First-principles data

Within r2SCAN+rVV10, ordered Mg0.75Cd0.25S (space group #31) is found to have a volume of the unit cell of 368.3 Å³ and a number of atoms in the cell of 16. KBaPb6 (space group #187) was studied in r2SCAN+rVV10, where its volume of the unit cell (8 atoms) equals 266.1 Å³. BeMn2Se2Te (space group #156) was studied in PBEsol (remark: not the ground state), where its volume of the unit cell (6 atoms) equals 143.3 Å³. K2CdTiO4 (space group I-4) was studied in LDA, where its volume of the unit cell (16 atoms) equals 263.0 Å³. Within r²SCAN, C15 ZrV2 is found to have a volume of the unit cell (24 atoms) of 408.5 Å³. Within rVV10, HfTiSe3Te (space group P3m1) is found to have a volume of the unit cell (6 atoms) of 152.2 Å³. Hf2N2Se (space group #164) was studied in r²SCAN, where its volume of the unit cell (Z = 1) equals 74.30 Å³ and its volume per atom equals 14.86 Å³. Within SevenNet-l3i5 (machine-learned potential), AlSe (space group #71) is found to have a volume of the unit cell (4 atoms) of 81.09 Å³.